Compound; Symmetry; Method; Result
PbMgSn2S4; Cmmm; MACE-MPA-0 (machine-learned potential); "unit cell volume 378.2 Å³; number of formula units Z 2"
NaLiNb2O4; P-3m1; r2SCAN; unit cell volume (8 atoms) 81.60 Å³
monoclinic lead diselenite (PbSe₂O₅); C2/c; r2SCAN+rVV10; unit cell volume (32 atoms) 532.5 Å³
hexagonal Ir₃YSi₂; P6/mmm; HSE06; "unit cell volume 95.96 Å³; number of atoms in the cell 6"
orthorhombic PtAl₂Th; Cmcm; MACE-MPA-0 (machine-learned potential); unit cell volume (16 atoms) 323.5 Å³
BaIn2O4; R-3m; LDA; unit cell volume (hexagonal axes, 21 atoms) 353.4 Å³
monoclinic NiRuMo; C2/m; PET-OMat-S (machine-learned potential); "unit cell volume (12 atoms) 162.5 Å³; volume per atom 13.54 Å³"
trigonal Cu₇Ni₂; P-31m; r2SCAN+rVV10; "unit cell volume (Z = 1) 99.16 Å³; volume per atom 11.02 Å³"
rhombohedral TbH₂Br; R-3m; r2SCAN+rVV10; unit cell volume (hexagonal axes, 24 atoms) 377.3 Å³
hexagonal CuAg₂; P6₃/mmc; TPSS; "unit cell volume (Z = 2) 92.12 Å³; volume per atom 15.35 Å³"
tetragonal Au₂LaB₂C; I4/mmm; PBEsol; unit cell volume (12 atoms) 170.4 Å³
rhombohedral MgTeCl₆; R3; r2SCAN+rVV10; "unit cell volume (hexagonal axes) 628.1 Å³; number of formula units Z 3"
tetragonal ordered Hf₀.₅Ti₀.₅O₂; P4/nbm; PBEsol; "unit cell volume (12 atoms) 123.9 Å³; volume per atom 10.33 Å³"
monoclinic SnNi; C2/m; HSE06; "unit cell volume (Z = 8) 259.9 Å³; volume per atom 16.24 Å³"
NbO2; I41/amd; PBE+D3(BJ)-ATM; "unit cell volume 141.7 Å³; number of formula units Z 4"
Ni4Au2Cu2Ag; Cm; EAM (force field); "unit cell volume 240.3 Å³; number of formula units Z 2"
rhombohedral Zn₄CdSe₄Te; R3m; PBEsol; "unit cell volume (hexagonal axes) 736.0 Å³; number of formula units Z 3; volume per atom 24.53 Å³"
V6AlAs; F4132; r2SCAN; "unit cell volume (64 atoms) 856.3 Å³; volume per atom 13.38 Å³"
orthorhombic Ru₂PrSiC; Cmcm; r2SCAN; "unit cell volume 315.2 Å³; number of formula units Z 4; volume per atom 15.76 Å³"
tetragonal GaTiSc₂O; P4/mmm; r2SCAN; "unit cell volume (Z = 1) 77.90 Å³; volume per atom 15.58 Å³"
orthorhombic InMnSr₂S₅; Cmc2₁; r2SCAN; "unit cell volume (36 atoms) 856.4 Å³; volume per atom 23.79 Å³"
Ti3IrGa5; P-62m; MS-PBEl; "unit cell volume (9 atoms) 141.7 Å³; volume per atom 15.75 Å³"
monoclinic barium metatantalate (BaTa₂O₆); C2/m; r2SCAN+rVV10; "unit cell volume 278.1 Å³; number of atoms in the cell 18"
Pt8CuAg3; P-4m2; PBEsol; unit cell volume (Z = 1) 197.9 Å³